Computed values

According to r²SCAN, Ta5B2P in #140 has a plasma frequency of 3.48 eV, a √⟨v_F²⟩ of 5.99 ×10⁵ m/s, a ρ0 × λ of 25.8 ×10⁻¹⁶ Ω m², a minimum plasma frequency of 3.44 eV, a highest plasma frequency ωp in any direction of 3.58 eV and a resistivity scaling figure of merit ρλ for the best axis of 23.6 ×10⁻¹⁶ Ω m².
At the r²SCAN level, MgRh6As4 in #187 shows a Δa/a0 in percent at a ΔV/V0 of 1% of 0.28 and a percentage change in lattice constant c for a volume change of 1% of 0.43.